First-principles data

At the HSE level, the point defect Vac<sub>Mo</sub> (q = 0) (next to 2 Ti) in tetragonal TiMo<sub>5</sub>Ge<sub>2</sub> [P-4m2, no. 115] (32 atoms/cell) shows a density of states within about 0.4 eV of the Fermi level of 0.405 states/eV per atom.